DFT results

At the r2SCAN level, a La/InP (100) Schottky contact shows an energy per unit interface area of -3.93 J/m².

According to r2SCAN+rVV10 and r2SCAN, HgZn₂Se₃ (Cc, No. 9) has a Fröhlich coupling constant α for electrons of 0.383, an Eb (electron polaron) of 7.8 meV, an electron polaron effective mass of 0.083 m0, a hole polaron coupling constant (Froehlich alpha) of 0.975, a stabilisation energy of the hole polaron of 20 meV and an effective LO phonon energy ħω_LO of 20 meV.

According to r2SCAN+rVV10, tetragonal TeO₂ (100)/tetragonal LiOH (001) has a work of separation of 0.32 J/m², a shortest nearest-neighbor distance across the interface of 1.91 Å and an interface dipole Δ of 1.31 eV.

At the r2SCAN level, CaCu2Ge2 (I4/mmm) shows a magnitude of the Cu quadrupole coupling constant of 0.496 MHz, a highest NQR transition frequency for Cu of 0.248 MHz, a Vzz(Ge) of 5.29 ×10²¹ V/m², an EFG asymmetry parameter η at the Ge site of 0.00, a magnitude of the Ge quadrupole coupling constant of 25.0 MHz and a highest NQR transition frequency for Ge of 4.17 MHz.

According to r2SCAN, TbMn2Si2 (I4/mmm) has an upper limit of the phonon spectrum of 416 cm^-1, a phonon band centre of 220 cm^-1, an equivalent Debye temperature for the first phonon frequency moment of 422 K, a maximum phonon gap width Δω_max of 49 cm^-1, a zero-point energy of 41.0 meV/atom and a cv at 298 K of 0.345 J/g·K.

At the r2SCAN level, the 119Sn Mössbauer spectrum of Rh2CrSn (P4/mmm) shows a Sn Mössbauer shift δ (w.r.t. CaSnO₃ or SnO₂) of 1.36 mm/s, a quadrupole splitting (QS) at the Sn site of -0.26 mm/s, a Vzz(Sn) of 3.18 ×10²¹ V/m² and an EFG asymmetry parameter η at the Sn site of 0.00.

At the MN15-L level, IrCuAl2 (Cmme) (at 6 GPa) shows an average DOS within approximately ±0.2 eV of the Fermi level of 0.073 states/eV per atom.

At the r2SCAN level, Ca₄AlSn₃ (Pmm2, No. 25) shows a 400–700 nm absorption cross section per volume of a sphere in water in the small-particle limit of 13 μm²/μm³ and a 700–1350 nm absorption cross section per volume of a sphere in water in the small-particle limit of 5.2 μm²/μm³.